First-principles data

SrCuF5 (C2/c, #15) by r2SCAN -> highest spin moment in any atom-centred sphere 1.19 μ_B, mean spin-splitting energy over the uppermost 1 eV of the occupied bands 0.022 eV, average spin splitting in the lowest 1 eV of unoccupied states 0.002 eV, stabilization energy of the best altermagnetic state over the best competing magnetic state 0.0 meV per magnetic atom
BaNiPaS3 (Cmcm, #63) by r2SCAN -> highest spin moment in any atom-centred sphere 0.68 μ_B, stabilization energy of the best altermagnetic state over the best competing magnetic state -3.0 meV per magnetic atom
La2MnIr3Si4 (P-4m2, #115) by r2SCAN -> highest spin moment in any atom-centred sphere 3.40 μ_B
Ni7IrPt4 (P-3m1, #164) by r2SCAN -> highest spin moment in any atom-centred sphere 1.01 μ_B
ThCr2Si2-type PuCo2Si2 by r2SCAN -> highest spin moment in any atom-centred sphere 4.70 μ_B
V4Cr2Ge3C3 (C2/c, #15) by r2SCAN -> highest spin moment in any atom-centred sphere 1.73 μ_B, stabilization energy of the best altermagnetic state over the best competing magnetic state -110 meV per magnetic atom
CaMnSnO4 (Imma, #74) by r2SCAN+U -> highest spin moment in any atom-centred sphere 4.26 μ_B, stabilization energy of the best altermagnetic state over the best competing magnetic state -2.3 meV per magnetic atom
Ba3LaY2Cu6O14 (Fmm2, #42) by r2SCAN -> highest spin moment in any atom-centred sphere 0.51 μ_B, mean spin-splitting energy over the uppermost 1 eV of the occupied bands 0.021 eV, average spin splitting in the lowest 1 eV of unoccupied states 0.013 eV, stabilization energy of the best altermagnetic state over the best competing magnetic state -0.3 meV per magnetic atom
WFeAl (I4mm, #107) by r2SCAN -> highest spin moment in any atom-centred sphere 1.70 μ_B